When In3GaP2Sb2 [C2] is calculated with HSE, the cell volume (16 atoms) is 455.0 Å³.
We ran r²SCAN on Ru<sub>3</sub>Pt<sub>2</sub> [C2/m] and found that its cell volume V is 141.8 Å³ and its number of atoms in the cell is 10.
We ran PET-OMAD-S (machine-learned potential) on MgAg<sub>3</sub> [I4/mmm] and found that its conventional cell volume is 135.4 Å³ and its number of atoms in the cell is 8.
When CsNa<sub>2</sub>Sb [Fm-3m] is calculated with AM05, the unit-cell volume is 520.7 Å³ and the number of formula units Z is 4.
We ran PET-MAD-S 1.6 (machine-learned potential) on PbCdSe<sub>2</sub> [Pmn2<sub>1</sub>] and found that its volume of the unit cell (8 atoms) is 218.6 Å³ and its volume per atom is 27.32 Å³.
When LaLu<sub>3</sub>N<sub>2</sub>Se<sub>2</sub>F<sub>2</sub> [Cm] is calculated with GGA-PBEsol, the conventional cell volume is 369.2 Å³ and the number of atoms in the cell is 20.
We ran r²SCAN on CrFe<sub>2</sub>Pt<sub>9</sub> [P4/mmm] and found that its unit cell volume is 177.0 Å³ and its number of atoms in the cell is 12.
When BaAu2P4 [Fddd] is calculated with GGA-PBEsol, the conventional cell volume is 1226 Å³ and the number of atoms in the cell is 56.
When tetragonal SrTiO3 [I4/mcm] is calculated with r²SCAN, the unit cell volume (20 atoms) is 238.3 Å³.
We ran r2SCAN+U on LiMn(O2)(PO4) [P42/m] and found that its volume of the unit cell is 187.6 Å³ and its number of atoms in the cell is 18.
When paraelectric lithium niobate is calculated with PET-OMAD-S (machine-learned potential), the cell volume (hexagonal axes, 30 atoms) is 317.6 Å³.
We ran r²SCAN on BaMg<sub>6</sub>Al<sub>2</sub> [P4/mmm] and found that its unit cell volume is 225.2 Å³, its number of formula units Z is 1 and its volume per atom is 25.02 Å³.